formula	symmetry	theory	lowest optical-branch frequency at the BZ center (negative for an imaginary mode) [cm^-1]
MgZn4S4Te	R3m	r2SCAN meta-GGA	35.40